Calculated properties

According to rev-vdW-DF2, Sn2SSe3 (space group P3m1) (remark: doubtful: it relaxed to a cell whose proportions differ from the given one's by over 8%) has a unit cell volume of 146.0 Å³ and a number of formula units Z of 1.